Calculated properties

Li<sub>3</sub>Mn<sub>2</sub>CrO<sub>6</sub> (lithium manganese chromium oxide) (C2/m) by r²SCAN+U → formation energy from the elements -2.2 eV/atom
intermetallic Mg<sub>2</sub>PtAl (P6<sub>3</sub>/mmc) by optPBE-vdW (remark: doubtful: it includes the strain energy of another functional's geometry) → formation energy from the elements -0.7 eV/atom
Fe<sub>4</sub>TiSi<sub>3</sub> (iron titanium silicide) (P4/mmm) by MS2 → formation energy from the elements -0.6 eV/atom
Sr<sub>19</sub>In<sub>2</sub>Sn<sub>19</sub>O<sub>40</sub> (strontium indium tin oxide) (C2) by HSE06+D3 → formation energy from the elements -2.0 eV/atom
Rb<sub>3</sub>Cu<sub>2</sub>NiF<sub>9</sub> (rubidium copper nickel fluoride) (P-3m1) by r²SCAN+U → formation energy from the elements -2.4 eV/atom
Sc<sub>8</sub>Sn<sub>3</sub>GeN<sub>2</sub> (Amm2) by HSE (remark: doubtful: it includes the strain energy of another functional's geometry) → formation energy from the elements -1.1 eV/atom
La2PdS5 (Pc) by r²SCAN+rVV10 → formation energy from the elements -1.7 eV/atom
AgMoCl<sub>6</sub> (silver molybdenum chloride) (R-3) by r²SCAN+U+rVV10 → formation energy from the elements -0.8 eV/atom
Ti<sub>4</sub>GaC<sub>2</sub>S (P-6m2) by r²SCAN → formation energy from the elements -1.2 eV/atom
Ti<sub>3</sub>PN (Cmcm) by r²SCAN → formation energy from the elements -1.5 eV/atom
RaPdBr<sub>6</sub> (radium palladium bromide) (R-3m) by PET-MAD-S 1.6 (machine-learned potential) → formation energy from the elements -1.3 eV/atom
Tl2PbCeS4 (P2/m) by r²SCAN+rVV10 → formation energy from the elements -1.1 eV/atom
GaAlH<sub>4</sub>S<sub>2</sub>BrCl<sub>5</sub> (P1) by r²SCAN+rVV10 → formation energy from the elements -1.0 eV/atom
Bi<sub>3</sub>InSe<sub>6</sub> (bismuth indium selenide) (Pm) by r²SCAN+rVV10 → formation energy from the elements -0.5 eV/atom
(NH<sub>4</sub>)<sub>4</sub>P<sub>4</sub>S<sub>8</sub>·2H<sub>2</sub>O (Pbam) by r²SCAN+rVV10 → formation energy from the elements -0.5 eV/atom
Tb<sub>2</sub>Ti<sub>2</sub>O<sub>7</sub> (terbium titanate) (Fd-3m) by r²SCAN → formation energy from the elements -3.7 eV/atom